DFT results

[r2SCAN+D3(BJ)] ZnGa₂SiO₆ (I4/m, tetragonal): unit cell volume = 202.4 Å³, number of atoms in the cell = 20, volume per atom = 10.12 Å³
[DFT (r2SCAN)] Zn20Ge2Si18AsN39 (P1): cell volume = 846.4 Å³, number of formula units Z = 1, volume per atom = 10.58 Å³
[DFT (PBEsol)] L12 Pd₃Fe: unit cell volume (4 atoms) = 55.94 Å³
[r2SCAN+rVV10] Pb₄Se₃Cl₂ (P3̄m1, trigonal): volume of the unit cell (9 atoms) = 265.5 Å³
[DFT (PBEsol)] Zr₄NbC₄ (I4/m, tetragonal): conventional cell volume (Z = 2) = 247.0 Å³
[DFT (PBE)] 1T-PtTe₂: volume of the unit cell = 77.84 Å³, number of atoms in the cell = 3
[r2SCAN+D4] BNH2 (P43212): unit cell volume (48 atoms) = 444.0 Å³
[r2SCAN+rVV10] Fr4SnPo2Se (Cm): unit cell volume (16 atoms) = 850.7 Å³